Calculations on a two-dimensional (2D) nanosheet of Zr3S2Se3Te (Cm, No. 8) (2 layers) with DFT-r2SCAN yield a surface EA of 5.15 eV.
With r2SCAN+rVV10, we obtain for LiErIn2Cl6 (P2_1/c, No. 14) an electron effective mass of 0.68 mₑ.
Calculations on a neutral oxygen interstitial in La2AgCu3As4 (P-4m2, No. 115) (30-atom cell, from the pure elements) with DFT-r2SCAN yield a ΔEf of -2.13 eV.
Calculations on Zn2Sn2Sb3P (C2) (at 300 K) with r2SCAN+rVV10 yield a frequency at 50% cumulative lattice thermal conductivity of 36 cm^-1 and a frequency at 90% cumulative lattice thermal conductivity of 78 cm^-1.
With DFT-r2SCAN, we obtain for RhPtZn4Ge2 (P-6m2, No. 187) an elastic stiffness constant C11 of 226 GPa, an elastic stiffness constant C12 of 159 GPa, an elastic stiffness constant C13 of 52.2 GPa, an elastic stiffness constant C33 of 238 GPa and an elastic stiffness constant C44 of 33.5 GPa.
Calculations on BaPdSi3 (I4mm, No. 107) with DFT-r2SCAN yield a pressure shift rate of the highest-frequency vibrational mode of 5.4 cm-1/GPa, a mode gamma of the highest-energy phonon of 1.28, a smallest Gruneisen parameter of phonon modes at 50 cm-1 and above of 1.26 and a K of 81 GPa.
With optPBE-vdW, we obtain for Cr3Ru (Immm, No. 71) an E_f of 0.10 eV per atom.
With DFT-r2SCAN, we obtain for Ti4ZnGa5 (P4/m, No. 83) an atomic volume of 15.3 Å3/atom.
With rev-vdW-DF2, we obtain for GeTe2 (P2_1/c, No. 14) an atomic volume of 31.7 Å3/atom.
Calculations on Cs3Bi2Br9 perovskite with r2SCAN+rVV10 yield a Cs 5p orbital occupancy per atom of 6.0, a mean energy of the filled cesium 5p states measured from the valence band edge of -7.13 eV, a Bi 6s orbital occupancy per atom of 2.0, a mean energy of the filled bismuth 6s states measured from the valence band edge of -9.50 eV, a Bi 6p orbital occupancy per atom of 2.1 and a Br 4p orbital occupancy per atom of 5.5.
With DFT-r2SCAN, we obtain for orthorhombic LiGaS2 (at 300 K) a lattice thermal conductivity κL of an individual 100 nm crystallite along the a axis of 5.9 W/m-K, a lattice thermal conductivity κL of an individual 100 nm crystallite along the b axis of 5.3 W/m-K and an intragrain lattice thermal conductivity along c for a grain size of 100 nm of 6.8 W/m-K.
With DFT-r2SCAN, we obtain for Y2Ni2Au (Cmmm, No. 65) a shear modulus G of 31.5 GPa, a Young's modulus E of 85.6 GPa, a Poisson ratio (ν) of 0.36, a mass density of 8.59 g cm⁻³, a modulus of hydrostatic compression of 99.4 GPa and a universal anisotropic index of 0.48.
Calculations on Hf2GaN (R3m, No. 160) with DFT (LDA) yield a density of states within about 0.2 eV of the Fermi energy of 0.348 states/eV per atom and an average electron speed at the Fermi level of 5.051 10⁵ m/s.
With r2SCAN+rVV10, we obtain for AgF2 (Cmce, No. 64) an electron effective mass along a of 0.73 mₑ, a me* along c of 6.6 mₑ and an electron effective mass me* along the b direction of 21 mₑ.
Calculations on C24H16Cu2FeI4N8 (P-1, No. 2) with r2SCAN+rVV10 yield an energy above the ground-state hull of 332 meV atom⁻¹, a cohesive energy per atom of 4.98 eV per atom, a mass density of 2.72 g cm⁻³ and an E_form (SOC) of 0.106 eV per atom.
Calculations on Mg2FeV3O11 (P-1, No. 2) with r2SCAN+U yield a net magnetization of 0.00 μB/atom.
With r2SCAN+D3(BJ)-ATM, we obtain for TaIr3Al2 (P4/mmm) an atomic volume of 14.1 Å3/atom.
With vdW-DF-cx, we obtain for inverse spinel Fe3O4 a net magnetization of 0.57 μB/atom. Measurements on it find a saturation moment per atom of 0.6 μB (0 K).
Calculations on P6/mmm La10Si8O3(10-10) on C2/m ZnV2O6(10-1) with r2SCAN+rVV10 yield a shortest interatomic distance across the interface of 2.28 Å and an interface dipole of -2.76 eV.
With DFT-r2SCAN, we obtain for GdOs2GeSi (I4mm, No. 107) a DOS at EF with SOC of 0.55 per eV per atom.
With DFT-r2SCAN, we obtain for Zr2GeSiSe2 (P-4m2, No. 115) a mean imaginary part of the interband dielectric function from 800 to 2500 nm of 16.
With DFT-HSE06, we obtain for Na3Pu2SnS6 (C2/m, No. 12) a calculated E_gap of 0.00 eV.
Calculations on NaLaEuH6 (P3, No. 143) with r2SCAN shifted to the HSE06 gap yield a long-wavelength refractive index of 2.18, an electronic part of the relative permittivity (εel) of 4.73, a refractive index at a wavelength of 589 nm of 2.46, a long-wavelength birefringence of 0.008, an optical anisotropy Δn (589 nm) of 0.271 and an optical absorption edge at 1 μm⁻¹ (direct transitions only) of 1.80 eV.
Calculations on D88 Zr5Si3 with DFT-r2SCAN yield a mass density of 5.81 g cm⁻³, a ΔE vs. competing phases of 22 meV atom⁻¹, a cohesive energy per atom of 6.17 eV per atom and an electronic DOS g(EF) of 0.37 per eV per atom. When it is measured, the density is 5.99 g/cm³.